hexagonal In1 Mg2 N1 (#194), temperature: 300, mass of: In, mass: 300.0 / Boltzmann equation in r²SCAN, with In's mass set to 300 / mean phonon Γ/ω at room temperature (r2SCAN BTE, atomic mass of one species altered): 3.96 % / wave-like tunneling fraction of the lattice thermal conductivity at room temperature from the Boltzmann transport equation in r2SCAN with the mass of one element altered: 0.72 % / 4-phonon to total scattering rate ratio τ_4ph⁻¹/τ_tot⁻¹ for heat-carrying modes with one element's mass rescaled (phonon BTE, r2SCAN, 300 K): 11.9 % / phonon mean free path at 50% cumulative lattice thermal conductivity at room temperature (BTE, r2SCAN, one element's mass changed): 12.4 nm